{"compound": "Tl2Zn3Se4", "space_group": "Amm2", "method": "r2SCAN+rVV10", "magnetic moment per formula unit [μB]": 0.00}
{"compound": "CsGdMo2O8", "space_group": "#164", "method": "PBE", "net moment per formula unit [μB]": 0.00}
{"compound": "BeGa4P4Se", "space_group": "#31", "method": "r2SCAN", "total magnetic moment per formula unit [μB]": 0.00}
{"compound": "Mn2AgHg", "space_group": "#225", "method": "r2SCAN", "total spin moment [μB/formula unit]": 0.00}
{"compound": "BaFe2ZrO6", "space_group": "#123", "method": "revTPSS", "remark": "another spin order may be lower", "total spin moment per formula unit [μB]": 5.05}
{"compound": "Li2NiTiS4", "space_group": "#10", "method": "PBE", "remark": "another spin order may be lower", "net moment [μB/formula unit]": 0.54}
{"compound": "Lu2IrCo", "space_group": "P4/mmm", "method": "r2SCAN", "remark": "another spin order may be lower", "total magnetic moment per formula unit [μB]": 0.57}
{"compound": "Ca3FeNb2O9", "space_group": "#164", "method": "vdW-DF", "remark": "another spin order may be lower", "magnetic moment [μB per formula unit]": 4.00}
{"compound": "Cr3Pt13", "space_group": "#38", "method": "HISS", "remark": "not the ground state", "magnetic moment [μB per formula unit]": 12.60}
{"compound": "MgCdSe2", "space_group": "#115", "method": "r2SCAN+rVV10", "magnetic moment per formula unit [μB]": 0.00}
{"compound": "KTiH3", "space_group": "#221", "method": "r2SCAN", "remark": "not the ground state", "total spin moment [μB per formula unit]": 0.00}
{"compound": "Fe2Pd6Cu", "space_group": "#69", "method": "optB88-vdW", "net moment [μB/formula unit]": 8.10}
{"compound": "GaMoF6", "space_group": "#148", "method": "r2SCAN+U", "total spin moment [μB per formula unit]": 3.00}
{"compound": "PdPt2Ag", "space_group": "#166", "method": "r2SCAN", "total magnetic moment [μB per formula unit]": 0.63}
{"compound": "Gd2NH2", "space_group": "#164", "method": "r2SCAN", "magnetic moment per formula unit [μB]": 0.00}
{"compound": "AlB2-type VB2", "space_group": "P6/mmm", "method": "SCAN", "net moment [μB/formula unit]": 0.00}